First-principles data

With GGA-PBEsol, we obtain for the (001) facet of La<sub>2</sub>Si<sub>2</sub>N<sub>4</sub>S (space group P2<sub>1</sub>) a surface energy per unit area of 0.98 J m⁻².
With GGA-PBEsol, we obtain for the (110) facet of YRhGe (space group Pnma) (film thickness 7.2 Å) (remark: doubtful: this method may have relaxed the cell to another structure than the given one) a surface energy per unit area of 1.89 J m⁻².
With DFT-LDA, we obtain for the (010) facet of Pb<sub>2</sub>SnS<sub>3</sub> (space group Pmmn) (film thickness 6.2 Å) (remark: doubtful: it includes the strain energy of another functional's geometry) a surface energy per unit area of 0.54 J m⁻².
Calculations on the (0001) facet of Ti<sub>5</sub>Si<sub>3</sub>C (space group P6<sub>3</sub>/mcm) with r2SCAN meta-GGA yield a surface energy per unit area of 2.24 J m⁻².
With HISS, we obtain for the (110) surface of LaPdIn4 (space group Cmcm) (13.2 Å film) (remark: doubtful: it includes the strain energy of another functional's geometry) a surface energy per unit area of 0.97 J m⁻².
Calculations on the (11-20) facet of Co<sub>2</sub>AgCu (space group R3m) (film thickness 3.9 Å) with HSE12s (remark: doubtful: it includes the strain energy of another functional's geometry) yield a surface energy per unit area of 1.06 J m⁻².
Calculations on the (11-20) facet of Ag<sub>3</sub>Cu<sub>4</sub> (space group R-3m) (film thickness 4.1 Å) with MACE-MPA-0 (machine-learned potential) yield a surface energy per unit area of 1.04 J m⁻².
Calculations on the (001) surface of BiTeSe3 (space group P21/m) with r2SCAN+rVV10 (remark: perhaps lowered by a distortion) yield a surface energy per unit area of 0.19 J m⁻².
Calculations on the (010) facet of NiCrO<sub>4</sub> (space group Cmcm) with r2SCAN+U yield a surface energy per unit area of 0.73 J m⁻².
Calculations on the (110) facet of Hf<sub>3</sub>W<sub>3</sub>N (space group Fd-3m) with r2SCAN meta-GGA yield a surface energy per unit area of 2.70 J m⁻².
With r2SCAN+rVV10, we obtain for the (010) surface of Cs4Bi2O5 (space group Cmcm) a surface energy per unit area of 0.23 J m⁻².
With vdW-DF-cx, we obtain for the (010) facet of beta-SrHN (film thickness 9.7 Å) (remark: doubtful: it includes the strain energy of another functional's geometry) a surface energy per unit area of 0.93 J m⁻².
With r2SCAN meta-GGA, we obtain for the (001) facet of Zr<sub>3</sub>Rh (space group I-42m) a surface energy per unit area of 1.79 J m⁻².
Calculations on the (105) facet of Fe<sub>5</sub>SiB<sub>2</sub> (space group I4/mcm) with r2SCAN meta-GGA yield a surface energy per unit area of 2.51 J m⁻².
With BEEF-vdW, we obtain for the (100) facet of Lu<sub>2</sub>Cu<sub>2</sub>In (space group P4/mbm) (film thickness 10.9 Å) (remark: doubtful: it includes the strain energy of another functional's geometry) a surface energy per unit area of 1.30 J m⁻².
Calculations on the (21-31) surface of Ho5Tl4 (space group P63/mcm) with GGA-PBEsol (remark: perhaps lowered by a distortion) yield a surface energy per unit area of 1.16 J m⁻².